At the r2SCAN level, CdIn5Ga4 (P4/mmm) shows a number of electrons in occupied 4d states per Cd atom of 10, an occupied Cd 4d band centre relative to EF of -9.28 eV, a number of electrons in occupied 5s states per In atom of 1.2, an occupied In 5s band centre relative to EF of -4.69 eV, a number of electrons in occupied 5p states per In atom of 1.8 and an occupied In 5p band centre relative to EF of -3.94 eV. At the r2SCAN level, KUSiO₅(OH) (P2₁, #4) shows a number of electrons in occupied 3p states per K atom of 6.0, a VBM-referenced center of mass of the occupied K 3p partial DOS of -11.31 eV, a number of electrons in occupied 6d states per U atom of 1.7, a VBM-referenced center of mass of the occupied U 6d partial DOS of -3.20 eV, a number of electrons in occupied 5f states per U atom of 2.5 and a VBM-referenced center of mass of the occupied U 5f partial DOS of -1.68 eV. According to r²SCAN+rVV10, Ba₃Bi₂Sb₄ (C2/m, #12) has a number of electrons in occupied 5s states per Sb atom of 1.8, an occupied Sb 5s band centre relative to EF of -9.16 eV, a number of electrons in occupied 5p states per Sb atom of 3.8 and an occupied Sb 5p band centre relative to EF of -2.67 eV. At the r2SCAN level, LaZn₂ (P6/mmm, #191) shows a number of electrons in occupied 5d states per La atom of 2.8, an occupied La 5d band centre relative to EF of -1.80 eV, a number of electrons in occupied 4f states per La atom of 0.2, an occupied La 4f band centre relative to EF of -1.10 eV, a number of electrons in occupied 3d states per Zn atom of 9.9 and an occupied Zn 3d band centre relative to EF of -7.25 eV. According to r2SCAN, Ba₇Sn₃O₂ (Cmmm, #65) has a number of electrons in occupied 5p states per Ba atom of 5.9, an occupied Ba 5p band centre relative to EF of -14.08 eV, a number of electrons in occupied 5s states per Sn atom of 1.7, an occupied Sn 5s band centre relative to EF of -6.47 eV, a number of electrons in occupied 5p states per Sn atom of 3.9 and an occupied Sn 5p band centre relative to EF of -1.08 eV. According to r²SCAN+rVV10, Nb₂NiS₆ (C2/m, #12) has a number of electrons in occupied 3d states per Ni atom of 8.7, an occupied Ni 3d band centre relative to EF of -2.14 eV, a number of electrons in occupied 4d states per Nb atom of 3.9, a number of electrons in occupied 3p states per S atom of 4.4 and an occupied S 3p band centre relative to EF of -3.34 eV. According to r2SCAN, RhAu₂In₂Bi₂ (C2/m, #12) has a number of electrons in occupied 4d states per Rh atom of 8.5, an occupied Rh 4d band centre relative to EF of -2.22 eV, a number of electrons in occupied 5d states per Au atom of 9.6, an occupied Au 5d band centre relative to EF of -4.83 eV, a number of electrons in occupied 5s states per In atom of 1.4 and an occupied In 5s band centre relative to EF of -5.39 eV. At the r2SCAN level, AgAu₅Al₄ (Immm, #71) shows a number of electrons in occupied 4d states per Ag atom of 9.9, an occupied Ag 4d band centre relative to EF of -4.78 eV, a number of electrons in occupied 5d states per Au atom of 9.6, an occupied Au 5d band centre relative to EF of -5.31 eV, a number of electrons in occupied 3p states per Al atom of 2.3 and an occupied Al 3p band centre relative to EF of -4.06 eV. According to r2SCAN, Sr₂Mg₁₂Sn₇ (P-6, #174) has a number of electrons in occupied 5s states per Sn atom of 1.7, an occupied Sn 5s band centre relative to EF of -7.62 eV, a number of electrons in occupied 5p states per Sn atom of 4.5 and an occupied Sn 5p band centre relative to EF of -2.32 eV. According to r²SCAN+rVV10, C14H4N4F6 (P-1) has a number of electrons in occupied 2p states per F atom of 5.2 and a VBM-referenced center of mass of the occupied F 2p partial DOS of -5.49 eV. According to r2SCAN, Ti₂NbZn₆ (P6/mmm, #191) has a number of electrons in occupied 3d states per Ti atom of 3.2, an occupied Ti 3d band centre relative to EF of -1.44 eV, a number of electrons in occupied 4d states per Nb atom of 4.9, an occupied Nb 4d band centre relative to EF of -1.95 eV, a number of electrons in occupied 3d states per Zn atom of 9.9 and an occupied Zn 3d band centre relative to EF of -7.38 eV. At the r2SCAN level, PtAgAu₂ (Cm, #8) shows a number of electrons in occupied 5d states per Pt atom of 9.2, an occupied Pt 5d band centre relative to EF of -2.48 eV, a number of electrons in occupied 4d states per Ag atom of 9.9, an occupied Ag 4d band centre relative to EF of -4.54 eV, a number of electrons in occupied 5d states per Au atom of 9.7 and an occupied Au 5d band centre relative to EF of -4.32 eV. According to r²SCAN+rVV10, Y₄OsBr₄ (C2/c, #15) has a number of electrons in occupied 4d states per Y atom of 1.9, a VBM-referenced center of mass of the occupied Y 4d partial DOS of -2.46 eV, a number of electrons in occupied 5d states per Os atom of 6.9, a VBM-referenced center of mass of the occupied Os 5d partial DOS of -2.25 eV, a number of electrons in occupied 4p states per Br atom of 5.4 and a VBM-referenced center of mass of the occupied Br 4p partial DOS of -5.59 eV. According to r2SCAN, Pd (I4/mmm) has a number of electrons in occupied 4d states per Pd atom of 9.3 and an occupied Pd 4d band centre relative to EF of -2.48 eV. According to r2SCAN, Ba₄Sc₃O₁₀ (I4/mmm, #139) has a number of electrons in occupied 5p states per Ba atom of 5.9, an occupied Ba 5p band centre relative to EF of -10.45 eV, a number of electrons in occupied 3d states per Sc atom of 1.3, an occupied Sc 3d band centre relative to EF of -2.08 eV, a number of electrons in occupied 2p states per O atom of 5.1 and an occupied O 2p band centre relative to EF of -1.47 eV. At the r2SCAN level, Nb₂AuAl₃ (P6₃/mmc, #194) shows a number of electrons in occupied 4d states per Nb atom of 4.4, an occupied Nb 4d band centre relative to EF of -1.89 eV, a number of electrons in occupied 5d states per Au atom of 9.5, an occupied Au 5d band centre relative to EF of -6.30 eV, a number of electrons in occupied 3p states per Al atom of 2.4 and an occupied Al 3p band centre relative to EF of -3.96 eV. At the r2SCAN level, Y3MgRhIr2In2 (Amm2) shows a number of electrons in occupied 4d states per Y atom of 2.0, an occupied Y 4d band centre relative to EF of -2.51 eV, a number of electrons in occupied 4d states per Rh atom of 8.6, an occupied Rh 4d band centre relative to EF of -2.31 eV, a number of electrons in occupied 5d states per Ir atom of 8.2 and an occupied Ir 5d band centre relative to EF of -2.35 eV. At the r²SCAN+rVV10 level, C₁₆H₁₇NO₄SZn (P2₁, #4) shows a number of electrons in occupied 2p states per N atom of 3.6, a VBM-referenced center of mass of the occupied N 2p partial DOS of -4.65 eV, a number of electrons in occupied 1s states per H atom of 0.7, a VBM-referenced center of mass of the occupied H 1s partial DOS of -5.85 eV, a number of electrons in occupied 3d states per Zn atom of 9.9 and a VBM-referenced center of mass of the occupied Zn 3d partial DOS of -4.91 eV. According to r²SCAN+rVV10, CsZnInAs₂ (C2/m, #12) has a number of electrons in occupied 5p states per In atom of 1.8, a number of electrons in occupied 4s states per As atom of 1.7, a VBM-referenced center of mass of the occupied As 4s partial DOS of -10.35 eV, a number of electrons in occupied 4p states per As atom of 4.2 and a VBM-referenced center of mass of the occupied As 4p partial DOS of -2.30 eV. According to r2SCAN, Sr₂Pt₂In₃ (C2/m, #12) has a number of electrons in occupied 5d states per Pt atom of 9.2, an occupied Pt 5d band centre relative to EF of -3.18 eV, a number of electrons in occupied 5s states per In atom of 1.3, an occupied In 5s band centre relative to EF of -5.74 eV, a number of electrons in occupied 5p states per In atom of 2.4 and an occupied In 5p band centre relative to EF of -2.83 eV. At the r2SCAN level, La₂Fe₃Ni (R-3m, #166) shows a number of electrons in occupied 3d states per Fe atom of 6.7 and an occupied Fe 3d band centre relative to EF of -2.40 eV. At the r2SCAN level, TiMn₄Ga (C2/m, #12) shows a number of electrons in occupied 4p states per Ga atom of 3.0 and an occupied Ga 4p band centre relative to EF of -3.34 eV. According to r2SCAN, PmHTe (P-6m2, #187) has a number of electrons in occupied 5d states per Pm atom of 2.1, a number of electrons in occupied 1s states per H atom of 1.2, a VBM-referenced center of mass of the occupied H 1s partial DOS of -3.01 eV, a number of electrons in occupied 5s states per Te atom of 1.6, a VBM-referenced center of mass of the occupied Te 5s partial DOS of -10.51 eV and a number of electrons in occupied 5p states per Te atom of 4.4. According to r²SCAN+rVV10, tellurium tetrafluoride (C2/c, #15) has a number of electrons in occupied 5s states per Te atom of 1.6, a VBM-referenced center of mass of the occupied Te 5s partial DOS of -7.39 eV, a number of electrons in occupied 5p states per Te atom of 1.5, a VBM-referenced center of mass of the occupied Te 5p partial DOS of -4.30 eV, a number of electrons in occupied 2p states per F atom of 5.6 and a VBM-referenced center of mass of the occupied F 2p partial DOS of -2.85 eV. At the r2SCAN level, V₂Ru₃Pd₃ (Pmmm, #47) shows a number of electrons in occupied 3d states per V atom of 3.8, an occupied V 3d band centre relative to EF of -2.25 eV, a number of electrons in occupied 4d states per Ru atom of 7.3, an occupied Ru 4d band centre relative to EF of -2.72 eV, a number of electrons in occupied 4d states per Pd atom of 9.1 and an occupied Pd 4d band centre relative to EF of -3.96 eV. At the r2SCAN level, Y4Rh2In5 (P2/m) shows a number of electrons in occupied 4d states per Y atom of 2.0, an occupied Y 4d band centre relative to EF of -2.21 eV, a number of electrons in occupied 4d states per Rh atom of 8.4, an occupied Rh 4d band centre relative to EF of -2.44 eV, a number of electrons in occupied 5s states per In atom of 1.1 and an occupied In 5s band centre relative to EF of -5.59 eV. According to r2SCAN, Ni₄Cu₅ (I4/mmm, #139) has a number of electrons in occupied 3d states per Ni atom of 8.9, an occupied Ni 3d band centre relative to EF of -1.74 eV, a number of electrons in occupied 3d states per Cu atom of 9.8 and an occupied Cu 3d band centre relative to EF of -3.04 eV. At the r2SCAN level, K2UTiN4 (P2/m) shows a number of electrons in occupied 3p states per K atom of 6.0, a VBM-referenced center of mass of the occupied K 3p partial DOS of -14.50 eV, a number of electrons in occupied 6d states per U atom of 1.9, a VBM-referenced center of mass of the occupied U 6d partial DOS of -3.43 eV, a number of electrons in occupied 5f states per U atom of 2.6 and a VBM-referenced center of mass of the occupied U 5f partial DOS of -1.89 eV. At the r2SCAN level, VRu₅Ga₄ (P4/mmm, #123) shows a number of electrons in occupied 4p states per Ga atom of 2.0 and an occupied Ga 4p band centre relative to EF of -4.04 eV. At the r2SCAN level, BaZn₂(AsO₄)₂ (P2₁/c, #14) shows a number of electrons in occupied 4p states per As atom of 1.2, a VBM-referenced center of mass of the occupied As 4p partial DOS of -4.38 eV, a number of electrons in occupied 2p states per O atom of 5.1 and a VBM-referenced center of mass of the occupied O 2p partial DOS of -2.17 eV. At the r2SCAN level, Mg₂ZrPt₃ (P4/mmm, #123) shows a number of electrons in occupied 4d states per Zr atom of 3.1, an occupied Zr 4d band centre relative to EF of -2.85 eV, a number of electrons in occupied 5d states per Pt atom of 9.2 and an occupied Pt 5d band centre relative to EF of -3.67 eV. At the r²SCAN+rVV10 level, In₃AsP₂ (Cc, #9) shows a number of electrons in occupied 5s states per In atom of 1.0, a VBM-referenced center of mass of the occupied In 5s partial DOS of -5.99 eV, a number of electrons in occupied 5p states per In atom of 1.7, a number of electrons in occupied 4s states per As atom of 1.5, a VBM-referenced center of mass of the occupied As 4s partial DOS of -10.51 eV and a number of electrons in occupied 4p states per As atom of 3.8.